Within MACE-MPA-0 (machine-learned potential), La₂CuTiS₆ (Fm3̄m, cubic) is found to have a unit cell volume (40 atoms) of 837.0 Å³. RhSn4 (Fd-3m) was studied in DFT-PBE, where its cell volume V equals 2022 Å³ and its number of formula units Z equals 16. Within r²SCAN+D3(BJ), InGaF6 (R-3) is found to have a unit cell volume (hexagonal axes) of 300.0 Å³, a number of atoms in the cell of 24 and a volume per atom of 12.50 Å³. Nb₄Si₃ (I4/mmm, tetragonal) was studied in SevenNet-l3i5 (machine-learned potential), where its unit cell volume equals 228.2 Å³, its number of atoms in the cell equals 14 and its volume per atom equals 16.30 Å³.